r2SCAN gives Lu5Y3O12 (I212121) an electrons per atom (filled shells, Lu 5d) of 1.2, a band centre from the valence band top (filled shells, Lu 5d) of -2.38 eV, an electrons per atom (filled shells, Lu 4f) of 14, a band centre from the valence band top (filled shells, Lu 4f) of -1.52 eV, an electrons per atom (filled shells, Y 4d) of 1.2 and a band centre from the valence band top (filled shells, Y 4d) of -2.40 eV.